DFT results

Calculations on CoNiIr2 (I-4m2, #119) (double counting: fixed, bands: pbesol, kelvin: 600) with PBEsol+DMFT at 600 K with a fixed double counting yield a magnetic-ion character at the poorer band edge in DMFT, set to 0 if gapless or if a wide band determines the gap of 0.00 %.
Calculations on actinium oxyfluoride (F-43m, #216) with r2SCAN+rVV10 yield a maximum longitudinal piezoelectric stress coefficient of 0.81 C/m2, a maximum longitudinal piezoelectric strain coefficient of 8.4 pC/N, a g_33,max of 68.6 mV m/N, a largest shear piezoelectric strain constant of 14.6 pC/N, a piezoelectric d coefficient for hydrostatic loading of 0.0 pC/N and a maximum thickness-extensional electromechanical coupling k_t² of 3.1 %.
Calculations on Rb5SrNbP4 (Cc) with hybrid DFT (HSE06) yield a calculated energy gap of 1.65 eV.
With DFT (r2SCAN), we obtain for Zr4GaGe (P4/mcc, #124) a mean imaginary part of the interband dielectric function from 800 to 2500 nm of 31.